- CaNiIn₂ [Cmcm]: r2SCAN Ca phonon band center 157 cm⁻¹, Ni phonon band center 148 cm⁻¹, In phonon band center 108 cm⁻¹
- Nb₃SiC [Cmcm]: r2SCAN TCR at 300 K 0.41 % per K, electrical resistivity at 77 K 4.3 μΩ-cm, lowest 8 nm nanowire resistivity among the three axes at 300 K 34 μΩ-cm, current-weighted electron mean free path at 300 K 4.6 nm, Drude momentum relaxation time at 300 K 9.3 fs, electronic part of the thermal conductivity at 300 K derived from the electrical resistivity via the W–F law 19 W m⁻¹ K⁻¹
- Cs₅N₂I₄ [P2/m]: r²SCAN+rVV10 shifted to the HSE06 gap α_dir(589 nm) 0.068 per μm
- GeVO₄ [Cmmm]: r²SCAN+U energy above hull (E_hull) 6 meV per atom, calculated density 5.43 g cm⁻³
- TlGaSSe [C2/m], -1.5% uniaxial strain along [100]: rVV10 (remark: without LO-TO splitting) highest phonon wavenumber at q = 0 (without LO–TO splitting) 290 cm⁻¹
- TaPtCuZn [F-43m]: r2SCAN E_f -0.3 eV atom⁻¹
- CrSb(10-11) (P6₃/mmc)/K₂PtS₂(011) (Immm): r²SCAN+rVV10 shortest film–substrate distance 2.41 Å, interface dipole 1.92 eV
- Nb₃NiMo₄ [P4/mmm]: HSE06 lowest zone-centre optic mode frequency (negative when imaginary) 61.59 cm⁻¹
- CsNaLiH3 [Cmcm]: r2SCAN energy above hull (E_hull) 35 meV per atom, E_coh per atom 2.03 eV atom⁻¹, calculated density 2.73 g cm⁻³
- La3Rh2NiSn3 [P-62m], (10-10) surface, 12.9 Å film: PBEsol E_surf 1.2 J/m2
- Sr(0001) (P6₃/mmc) on a SiO₂(101) (P4₁2₁2) substrate: r²SCAN+rVV10 with HSE06 band edges (remark: this method failed a lab check: a barrier's change between two metals on one substrate) Φ_Bn 1.78 eV, Φ_Bp 5.77 eV
- Y3NiPd2In3 [P-62m]: r2SCAN volume 21 A^3/atom
- TeSe₃O [P1], self-trapped electron: r²SCAN+rVV10 E_ST 0.30 eV, level position below the CBM 0.84 eV, energy cost of the lattice distortion 0.54 eV
- Be2GeSiN4 [I-4]: r²SCAN+rVV10 E_f -1.1 eV atom⁻¹
- Pr₂SiO₄(CN₂) [P-1]: r2SCAN (remark: 4f levels left out) energy above hull (E_hull) 0.0 meV per atom, calculated density 5.04 g cm⁻³
- LaRh₂Ge₂ [I4/mmm]: r2SCAN ε_2 at 0.5 eV excluding the intraband (Drude) term 39, ε_2 at 0.75 eV excluding the intraband (Drude) term 27, ε_2 at 1 eV excluding the intraband (Drude) term 26, ε_2 at 1.25 eV excluding the intraband (Drude) term 22, ε_2 at 1.5 eV excluding the intraband (Drude) term 16, ε_2 at 2 eV excluding the intraband (Drude) term 15
- α-NbO₂ [I4₁/a], substitutional carbon on the oxygen site (C_O), site 16f at 0.01 0.37 0.99: HSE06 (remark: further charges may be stable; The perfect crystal gains by a distortion that a defect or a carrier set off in another calculation, so it is probably unstable at 0 K, and these numbers are for the undistorted form) zero-phonon line for hole capture in charge state -1 0.93 eV, relaxation energy E_rel (hole capture, initial charge -1) 0.57 eV, ⟨ħω⟩ (h⁺ capture, initial q = -1) 62 meV, lower limit on the Huang–Rhys factor for hole capture by a center of charge -1 9.1, classical barrier height E_b for nonradiative h⁺ capture at q = -1 0.06 eV
- Ta₆CrOsRu₄ [Immm], at 6 GPa: r2SCAN near-Fermi-level density of states (DOS, window half-width ≈ 0.4 eV) 0.805 states/eV per atom
- melilite-type Dy₂Be₂GeO₇, (100)-oriented surface, O-terminated, with Dy beneath: r2SCAN outward relaxation of surface O atoms relative to the slab center 0.12 Å
- Hf₂TaGe₂ [P4/mbm], (100)-oriented surface, 10.3 Å film: r2SCAN average nearest-neighbor distance 2.660 Å, slab thickness between the outermost nuclei 9.002 Å, minimum interatomic distance 2.571 Å
- BaSrMgSi2O7 [P21], Li on Mg's site, in the growth that favours it most: r²SCAN with HSE06 band edges (remark: further charges may be stable) formation energy for E_F in the middle of the band gap 0.30 eV
- Mg2HfRh5B2 [P4/mbm]: r2SCAN bare conduction-electron plasma energy E_p 3.41 eV, minimum unscreened ħω_p over polarizations 2.95 eV, lowest plasmon energy 16.73 eV, solar absorptance of an opaque sample 45 %, VLT (10 nm film) 28 %, width of the energy range where the principal components of Re ε differ in sign 0.00 eV
- ScCo0.25Pt0.75Si [Pnma], random alloy: r2SCAN average magnitude of the local Co spin moment (atomic spheres) 1.01 μB
- PdSe₂O₅ [C2/c]: r²SCAN and r²SCAN+rVV10 total (electronic + ionic) dielectric constant 7